formula & space group & theory & result \\
\hline
Mg5Ru4In & P4/mmm & r²SCAN & elastic modulus C33 115.7 GPa; elastic modulus C44 62.58 GPa; Poisson's ratio (Voigt–Reuss–Hill average) 0.296 \\
Nb5Ru6Zn & No. 65 & r²SCAN & ħω_p (intraband, unscreened) 3.54 eV; lowest principal unscreened plasma frequency 3.31 eV; position of the lowest plasmon resonance 14.85 eV; solar absorptivity of the opaque material 40 %; visible transmittance T_vis at a film thickness of 10 nm 12 %; hyperbolic window width 0.00 eV \\